Computed values

[r²SCAN + spin-orbit coupling] La₃InO₆ (Cmc2₁, #36), electrons: 300 K Seebeck coefficient when doped to 1e+18 carriers per cubic centimeter = -422 μV K⁻¹, 300 K Seebeck coefficient when doped to 1e+19 carriers per cubic centimeter = -230 μV K⁻¹, 300 K Seebeck coefficient when doped to 1e+20 carriers per cubic centimeter = -79 μV K⁻¹, 300 K Seebeck coefficient when doped to 1e+21 carriers per cubic centimeter = -17 μV K⁻¹
[HSE06 + spin-orbit coupling] vysotskite (palladium(II) sulfide) (P4₂/m, #84), electrons: 300 K Seebeck coefficient when doped to 1e+18 carriers per cubic centimeter = -399 μV K⁻¹, 300 K Seebeck coefficient when doped to 1e+19 carriers per cubic centimeter = -209 μV K⁻¹, 300 K Seebeck coefficient when doped to 1e+20 carriers per cubic centimeter = -65 μV K⁻¹
[HSE06 + spin-orbit coupling] BaAuTeF (P4/nmm, #129), electrons: 300 K Seebeck coefficient when doped to 1e+18 carriers per cubic centimeter = -410 μV K⁻¹, 300 K Seebeck coefficient when doped to 1e+19 carriers per cubic centimeter = -220 μV K⁻¹, 300 K Seebeck coefficient when doped to 1e+20 carriers per cubic centimeter = -75 μV K⁻¹
[r²SCAN + spin-orbit coupling] HgZn₃S₄ (Pmn2₁, #31), holes: 300 K Seebeck coefficient when doped to 1e+18 carriers per cubic centimeter = 526 μV K⁻¹, 300 K Seebeck coefficient when doped to 1e+19 carriers per cubic centimeter = 333 μV K⁻¹, 300 K Seebeck coefficient when doped to 1e+20 carriers per cubic centimeter = 168 μV K⁻¹, 300 K Seebeck coefficient when doped to 1e+21 carriers per cubic centimeter = 64 μV K⁻¹
[r²SCAN + spin-orbit coupling] RhPSe (P2₁3, #198), holes (remark: The undoped crystal's own electrons and holes change the coefficient by 10 μV/K or more up to 10¹⁸ per cm³ at 900 K, and the second set's often at heavier doping and lower temperature too. Those values hang on the gap, and on giving electrons and holes the same relaxation time. r2SCAN usually makes a gap too narrow. HSE06 gives these bands a gap of 1.79 eV): 300 K Seebeck coefficient when doped to 1e+18 carriers per cubic centimeter = 578 μV K⁻¹, 300 K Seebeck coefficient when doped to 1e+19 carriers per cubic centimeter = 381 μV K⁻¹, 300 K Seebeck coefficient when doped to 1e+20 carriers per cubic centimeter = 198 μV K⁻¹, 300 K Seebeck coefficient when doped to 1e+21 carriers per cubic centimeter = 60 μV K⁻¹
[r²SCAN + spin-orbit coupling] Al₄GeO₈ (C2/m, #12), electrons: 300 K Seebeck coefficient when doped to 1e+18 carriers per cubic centimeter = -386 μV K⁻¹, 300 K Seebeck coefficient when doped to 1e+19 carriers per cubic centimeter = -197 μV K⁻¹, 300 K Seebeck coefficient when doped to 1e+20 carriers per cubic centimeter = -61 μV K⁻¹
[HSE06 + spin-orbit coupling] dolomite-type barium titanium borate, electrons: 300 K Seebeck coefficient when doped to 1e+18 carriers per cubic centimeter = -656 μV K⁻¹, 300 K Seebeck coefficient when doped to 1e+19 carriers per cubic centimeter = -457 μV K⁻¹, 300 K Seebeck coefficient when doped to 1e+20 carriers per cubic centimeter = -259 μV K⁻¹, 300 K Seebeck coefficient when doped to 1e+21 carriers per cubic centimeter = -74 μV K⁻¹
[HSE06 + spin-orbit coupling] Ba₂BiScO₅ (Cmc2₁, #36), holes (remark: The holes are so heavy that they may hop rather than move in bands, which the calculation assumes): 300 K Seebeck coefficient when doped to 1e+18 carriers per cubic centimeter = 756 μV K⁻¹, 300 K Seebeck coefficient when doped to 1e+19 carriers per cubic centimeter = 558 μV K⁻¹, 300 K Seebeck coefficient when doped to 1e+20 carriers per cubic centimeter = 360 μV K⁻¹, 300 K Seebeck coefficient when doped to 1e+21 carriers per cubic centimeter = 169 μV K⁻¹